First-principles data

r²SCAN predicts that the (110) TiW2CrN2 surface (space group #99) (6.3 Å thick film) has an average distance from each atom to its closest neighbor of 2.042 angstrom, a distance between the top and bottom atomic planes of the slab of 4.543 angstrom and a minimum nearest-neighbour distance of 1.954 angstrom. r²SCAN predicts that Au2SnP2 (space group Cmcm) has a calculated E_g^SOC of 0.00 eV. r2SCAN+rVV10 gives V4MoSe9S (space group #160) a shear modulus μ of 27.3 GPa, a modulus of elasticity of 68.2 GPa, a Poisson's ratio (μ) of 0.25, a D_calc of 5.71 g/cm3, a bulk modulus of elasticity of 34.8 GPa and an A_U of 4.0. r2SCAN + spin-orbit coupling gives free holes in Mg2Si (space group #225) (remark: The undoped crystal's own electrons and holes change the coefficient by 10 μV/K or more up to 10¹⁹ per cm³ at 600 K and up to 10¹⁹ at 900 K, and the second set's often at heavier doping and lower temperature too. Those values, of which some even have their sign reversed, hang on the gap, and on giving electrons and holes the same relaxation time. r2SCAN usually makes a gap too narrow. HSE06 gives these bands a gap of 0.55 eV) a thermopower S with 1e+18 carriers/cm³ at 600 K of 177 μV K⁻¹, a thermopower S with 1e+19 carriers/cm³ at 600 K of 431 μV K⁻¹, a thermopower S with 1e+20 carriers/cm³ at 600 K of 256 μV K⁻¹ and a thermopower S with 1e+21 carriers/cm³ at 600 K of 91 μV K⁻¹. r²SCAN predicts that K2TlPuO6 (space group Fm-3m) has a total magnetic moment per atom of 0.00 Bohr magnetons per atom. r2SCAN+rVV10 gives PbEu3I8 (space group P3m1) an energy above the ground-state hull of 8 meV/atom, a cohesive energy (E_coh) of 3.39 eV atom⁻¹, a D_calc of 5.37 g/cm3 and a ΔH_f (incl. SOC) of -1.529 eV atom⁻¹. r²SCAN predicts that nitrogen substituting for oxygen in anatase TiO2 (space group #141) (remark: the host may rearrange around N_O(+7); N_O(+7) may not be converged) has a metastable transition level (+7/+6) above E_v of 1.02 eV. r²SCAN gives Ni5CuB2 (space group #71) a calculated band gap of 0.00 eV. r²SCAN gives SrAg5Sn2 (space group #71) an ε_1 at 633 nm of -7.2 and a dielectric loss factor ε″ at 633 nm wavelength of 14. r2SCAN + spin-orbit coupling predicts that conduction electrons in ZnAl2Te3Se (space group #1) has a maximum S²σ/τ at 300 K of 8.6 ×10¹⁰ W/(m K² s), a maximum S²σ/τ at 600 K of 30 ×10¹⁰ W/(m K² s) and a maximum S²σ/τ at 900 K of 60 ×10¹⁰ W/(m K² s). r2SCAN+rVV10 with HSE06 band edges predicts that a vacant arsenic site in InAl2As3 (space group #9) (Wyck. 4a, frac. coords. 0.14 0.09 0.39, most defect-favoring growth limit) has a formation energy at the VBM for charge state -3 of 7.57 eV. GGA-PBEsol gives selenium substituting for tellurium in Pt2AuTe3 (space group #164) (1 of 18 replaced) a density of states within about 0.4 eV of the Fermi energy of 0.395 states/eV per atom. BEEF-vdW gives TiFePt2 (space group #69) a density of states within about 0.4 eV of the Fermi energy of 0.684 states/eV per atom, a DOS spin polarization near E_F of -40.62 % and a maximum local spin moment of 2.695 μ_B. PET-OMAD-S (machine-learned potential) predicts that BaSrCu2Si2 (space group #164) has a lowest zone-centre optic mode frequency (negative when imaginary) of 64.38 cm⁻¹. r²SCAN predicts that MnRu5Ga4 (space group P4/mmm) has a product of resistivity and electron mean free path along the least favourable axis of 53.4 ×10⁻¹⁶ Ω m². r2SCAN+rVV10 predicts that RbAgMnTe2 (space group #67) has a V_zz at the Mn nucleus of 2.45 ×10²¹ V/m², a quadrupole asymmetry parameter for manganese of 0.26, a magnitude of C_Q(Mn) of 19.6 MHz, a max. NQR freq. (Mn) of 5.79 MHz, a V_zz at the Te nucleus of -9.34 ×10²¹ V/m² and a quadrupole asymmetry parameter for tellurium of 0.58.